First-principles data

crystal & symmetry & theory & resistivity × MFP, worst axis [×10⁻¹⁶ Ω m²] & spin polarisation of the current [%] \\
\hline
Ti4Mn3Ga & P4/mmm & r²SCAN & 45.6 & -7 \\